Calculated properties

Calculations on RbCo$_{3}$O$_{6}$ in C2/m with MS-B86bl yield an electronic density of states near the Fermi level (within about 0.2 eV) of 0.389 states/eV per atom, a spin polarization around the Fermi energy of -98.02 % and a highest spin magnetic moment among all atomic sites of 0.580 Bohr magnetons.
Calculations on MgYZn$_{2}$Al in I-4m2 with OFR2 yield an electronic density of states near the Fermi level (within about 0.2 eV) of 0.422 states/eV per atom.
Calculations on a (001) slab of HfCoGe in Pnma (7.1 Å thick) with DFT (r2SCAN) yield an electronic density of states near the Fermi level (within about 0.2 eV) of 0.617 states/eV per atom.
With optB88-vdW, we obtain for D022 Pd$_{3}$In ([110] axis strained by +2.25%, remaining dimensions unchanged) an electronic density of states near the Fermi level (within about 0.2 eV) of 0.412 states/eV per atom, an average band velocity magnitude at E$_{F}$ of 6.378 10⁵ m/s, a strain energy per atom of 4.686 meV/atom and a uniaxial stress (+ tensile, − compressive) of 4.028 GPa.
With MS-B86bl, we obtain for Mg3Sr in Fm-3m (remark: doubtful: the k-mesh, or the interpolation on it, may be too coarse) an electronic density of states near the Fermi level (within about 0.2 eV) of 0.636 states/eV per atom and an average band velocity magnitude at E$_{F}$ of 5.659 10⁵ m/s.
Calculations on Pd$_{2}$B in Pnnm (-1.6% uniaxial deformation along [010]) with DFT (r2SCAN) yield an electronic density of states near the Fermi level (within about 0.2 eV) of 0.266 states/eV per atom, a strain energy per atom of 0.770 meV/atom and a uniaxial stress (+ tensile, − compressive) of -1.175 GPa.
Calculations on CrFeH in Pmma with rVV10 yield an electronic density of states near the Fermi level (within about 0.2 eV) of 0.780 states/eV per atom.
Calculations on hcp Ru in P63/mmc with vdW-DF3-opt2 yield an electronic density of states near the Fermi level (within about 0.2 eV) of 0.813 states/eV per atom and an average band velocity magnitude at E$_{F}$ of 6.480 10⁵ m/s.